Calculated properties

## GeF3 (R-3, No. 148)
r2SCAN results
ωLO,max: 654 cm⁻¹

## K2CuVSe4 (Fddd, No. 70)
r²SCAN and r²SCAN+rVV10 results
ωLO,max: 393 cm⁻¹

## BaO3 (Aea2, No. 41)
r2SCAN results
ωLO,max: 916 cm⁻¹

## BaNdCuO2(BO3) (P4bm, No. 100)
r²SCAN and HSE06 results
ωLO,max: 1329 cm⁻¹

## SrSnIrO6 (P-31c, No. 163)
r²SCAN and HSE06 results
ωLO,max: 688 cm⁻¹

## RbKS (Pnma, No. 62)
r²SCAN and r²SCAN+rVV10 results
ωLO,max: 248 cm⁻¹

## MgZn3S4 (I-42m, No. 121)
r2SCAN results
ωLO,max: 395 cm⁻¹

## Al2CrF9 (P-3m1)
r²SCAN+U and HSE06 results
ωLO,max: 792 cm⁻¹

## Ca3ZnMnO6 (R-3c, No. 167)
r²SCAN+U and HSE06 results
ωLO,max: 691 cm⁻¹

## LaMgMnSnO6 (Pc, No. 7)
r²SCAN+U and HSE06 results
ωLO,max: 756 cm⁻¹

## sodium manganese silicate (Pc, No. 7)
r²SCAN+U and HSE06 results
ωLO,max: 983 cm⁻¹

## SrAlH5 (Pbcm, No. 57)
r2SCAN results
ωLO,max: 1821 cm⁻¹

## neodymium stannate (Fd-3m, No. 227)
r2SCAN results
ωLO,max: 667 cm⁻¹

## ZrVO4 (P2/c, No. 13)
r²SCAN+U and HSE06 results
ωLO,max: 848 cm⁻¹

## LaGaTiO5 (C2/c, No. 15)
r2SCAN results
ωLO,max: 763 cm⁻¹

## BaLaAgTe2Se (Cmcm, No. 63)
r²SCAN and r²SCAN+rVV10 results
ωLO,max: 179 cm⁻¹

## Ag4HgGe2S7 (Cc, No. 9)
r2SCAN results
ωLO,max: 422 cm⁻¹

## Ag2Al2Te3S (C2, No. 5)
r²SCAN and r²SCAN+rVV10 results
ωLO,max: 434 cm⁻¹

## Na2Li3FeO4 (Pnnm, No. 58)
r²SCAN+U and HSE06 results
ωLO,max: 779 cm⁻¹

## Mg2ZnSb2 (P3m1, No. 156)
r2SCAN results
ωLO,max: 276 cm⁻¹

## CuZrF6·4H2O (P21/c)
r²SCAN+rVV10 and HSE06 results
ωLO,max: 3577 cm⁻¹

## MnGa2SeS3 (P1, No. 1)
r²SCAN and HSE06 results
ωLO,max: 383 cm⁻¹

## rubidium triborate (P2_12_12_1, No. 19)
r2SCAN results
ωLO,max: 1497 cm⁻¹

## SrCaS2 (R-3m, No. 166)
r²SCAN and r²SCAN+rVV10 results
ωLO,max: 329 cm⁻¹